monoclinic NiRu3Sb8 in P2/m was studied in r2SCAN, where its Bader partial charge averaged over Ni sites equals -0.20 e, its Bader partial charge averaged over Ru sites equals -0.41 e and its Bader partial charge averaged over Sb sites equals 0.18 e.